DFT results

r2SCAN gives W2CuSmO8 (P-1) an O 2p orbital occupancy per atom of 4.8 and a normalized first moment of the occupied O 2p projected density of states about the VBM of -4.83 eV. a learned potential, on a structure that the potential relaxed and DFT didn't predicts that GaBeSiBN4 (Pc) has a volume after relaxation with a machine-learning interatomic potential instead of DFT of 8.26 Å^3/atom, a formation energy from a machine-learning potential on its own relaxed structure without DFT relaxation of -1.103 eV per atom and an energy relative to competing phases from a machine-learning potential, on a geometry optimized with the potential but not with DFT of 99 meV atom⁻¹. r2SCAN+rVV10 gives a neutral copper vacancy (V_Cu) in dicopper sulfate (Fddd) (Cu-rich growth conditions) a defect formation enthalpy ΔH_f of -0.2 eV. r2SCAN predicts that La3Co7Ni2 (R-3m) has an average net Bader charge per La atom of 1.16 e, an average net Bader charge per Co atom of -0.38 e and an average net Bader charge per Ni atom of -0.40 e. r2SCAN predicts that Zr10AuBi6 (P-31m) has an average net Bader charge per Zr atom of 1.08 e, an average net Bader charge per Au atom of -1.86 e and an average net Bader charge per Bi atom of -1.49 e. r2SCAN+rVV10 gives SnSrSe2 (Pmc21) an electron density-of-states effective mass of 0.22 m_e, a N_C (300 K) of 2.7e+18 cm^-3, an energy difference between the first and second conduction bands of 0.35 eV, a hole effective mass of 0.35 m_e, a m_dh* of 0.33 m_e and a valence band effective density of states N_v at 300 K of 4.8e+18 cm^-3. r2SCAN predicts that Nb3V2Ru (Cmmm) has a vanadium electric field gradient (V_zz) of -1.32 ×10²¹ V/m², an asymmetry parameter of the electric field gradient at V of 0.09, a magnitude of C_Q(V) of 1.66 MHz, a highest V NQR frequency of 0.356 MHz, a ruthenium electric field gradient (V_zz) of 5.78 ×10²¹ V/m² and an asymmetry parameter of the electric field gradient at Ru of 0.04. PBEsol predicts that substitutional potassium on the strontium site (K_Sr) (site 3 of 3) in Sc4Sr3O9 (R3) (on 1 of 6 sublattice sites) has a substitution energy E_sub of 4.2 eV. r2SCAN+U gives NpLaLiO5 (C2/c) a minimum Li–O interatomic distance of 1.97 Å, a minimum Np–O interatomic distance of 1.98 Å and a minimum La–O interatomic distance of 2.35 Å. r2SCAN predicts that Au2MgSr2 (Immm) has an Au 5d orbital occupancy per atom of 9.9 and an occupied Au 5d band centre relative to E_F of -4.72 eV. r2SCAN+U gives Ra2LaMoO6 (C2/m) a radium electric field gradient (V_zz) of 7.40 ×10²¹ V/m², an asymmetry parameter of the electric field gradient at Ra of 0.44, a lanthanum electric field gradient (V_zz) of 5.80 ×10²¹ V/m², an asymmetry parameter of the electric field gradient at La of 0.04, a magnitude of C_Q(La) of 28.9 MHz and a highest La NQR frequency of 6.19 MHz. HSE06 + SOC gives electrons as charge carriers in ReLa3O8 (Cmcm) a 900 K Seebeck coefficient when doped to 1e+18 carriers per cubic centimeter of -771 μV K⁻¹, a 900 K Seebeck coefficient when doped to 1e+19 carriers per cubic centimeter of -572 μV K⁻¹, a 900 K Seebeck coefficient when doped to 1e+20 carriers per cubic centimeter of -374 μV K⁻¹ and a 900 K Seebeck coefficient when doped to 1e+21 carriers per cubic centimeter of -178 μV K⁻¹. r2SCAN gives SrGeWO6 (P312) (at 600 K) a wavenumber below which vibrational modes carry 50% of the heat current of 51 cm⁻¹ and a wavenumber below which vibrational modes carry 90% of the heat current of 151 cm⁻¹. r2SCAN gives Ga6ZnSr5S15 (Ama2) a formation energy from the elements of -1.5 eV per atom. G0W0 from r2SCAN (with r2SCAN's spin-orbit coupling added) gives beta-tin(II) tetraborate a calculated spin-orbit-corrected G0W0 minimum direct gap of 6.58 eV and a calculated G0W0+SOC direct–fundamental gap difference of 0.68 eV. r2SCAN predicts that NaBiWTeO8 (I-4) has a formation energy from the elements of -1.7 eV per atom. r2SCAN shifted to the HSE06 gap gives Sr6N3H2Cl (P-3m1) a refractive index in the long-wavelength limit of 2.15, an optical dielectric constant of 4.61, a refractive index at 589 nm of 2.30, a Δn (long-wavelength limit) of 0.040, a Δn(589 nm) of 0.066 and a reciprocal dispersive power of 8.4. PBEsol+DMFT at 600 K predicts that alpha-Fe2O3 (R-3c) (double counting: following, bands: pbesol, kelvin: 600) has a minimum of the magnetic-ion character at the VBM and at the CBM (DMFT, 0 if gapless or if the gap is set by a wide band) of 49 %. r2SCAN gives Al3Ti2W (Amm2) (+1.2% [001] uniaxial strain) a cell volume per atom of 16 Å^3/atom. LDA gives CdK3B5O10 (P21/c) (remark: it relaxed far from the starting structure) a formation energy from the elements of -2.5 eV per atom. r2SCAN predicts that BiAg2O3 (Pnn2) has a minimum Bi–O interatomic distance of 2.09 Å and a minimum Ag–O interatomic distance of 2.12 Å. r2SCAN+rVV10 with HSE06 band edges predicts that an Au(111) coating on CaO(001) (rock salt type) has a Schottky barrier Φ_n of 3.51 eV. r2SCAN gives InAu2Pd (P3m1) (-2.25% [11-20] uniaxial strain) a cell parameter a of 3.144 Å, a unit-cell edge length c of 8.706 Å, a theoretical density of 14.04 g cm⁻³, a ⟨d_NN⟩ of 2.778 Å, a shortest In nearest-neighbour distance of 2.726 Å and a longest center-to-vertex distance in the In coordination polyhedron of 3.144 Å. r2SCAN gives InAl7N8 (Cm) an optical dielectric constant of 4.50, a lowest optical phonon frequency at Γ of 147 cm⁻¹, a maximum zone-center phonon frequency with LO-TO splitting of 882 cm⁻¹ and a mean wavenumber of the polar vibrational modes of 618 cm⁻¹. r2SCAN predicts that TaGaAl2 (I4/mmm) has a L* value of 79, a CIELAB a* of -1, a b* value of 1 and a chroma C* of 2. rVV10 gives ZnAsSe2S (P-1) a formation energy from the elements of -0.2 eV per atom. r2SCAN with HSE06 band edges gives substitutional antimony on the tin site (Sb_Sn) in SnBaSi3O9 (P-6c2) a (1+/1-) charge transition level above the VBM of 4.36 eV and a (1+/1-) charge transition level below the CBM of 1.44 eV. r2SCAN + SOC gives ZnBiAgO4 (Imma) (remark: The undoped crystal's own electrons and holes change the coefficient by 10 μV/K or more up to 10²¹ per cm³ at 300 K, up to 10²¹ at 600 K and up to 10²¹ at 900 K, and the second set's often at heavier doping and lower temperature too. Those values, of which some even have their sign reversed, hang on the overlap, and on giving electrons and holes the same relaxation time. r2SCAN can close a real gap. HSE06 gives these bands a gap of 0.37 eV; The holes are so heavy that they may hop rather than move in bands, which the calculation assumes) a Seebeck coefficient along a at zero doping and T = 300 K of -17 μV K⁻¹, a Seebeck coefficient along a at zero doping and T = 600 K of -51 μV K⁻¹, a Seebeck coefficient along a at zero doping and T = 900 K of -63 μV K⁻¹, a Seebeck coefficient S_b of the undoped material at 300 K of -35 μV K⁻¹, a Seebeck coefficient S_b of the undoped material at 600 K of -65 μV K⁻¹ and a Seebeck coefficient S_b of the undoped material at 900 K of -78 μV K⁻¹. r2SCAN+rVV10 gives Zr2ON2 (C2/m) a formation energy from the elements of -2.4 eV per atom. r2SCAN gives the (100) surface of erbium dialuminide (Fd-3m) (a half-occupied layer of Er termination above 2 Al) a γ_surf of 1.5 J/m2. r2SCAN gives La2MgNi3As4 (P-4m2) a formation energy from the elements of -0.9 eV per atom. r2SCAN predicts that PtSi2P2 (C2/c) has a formation energy from the elements of -0.4 eV per atom.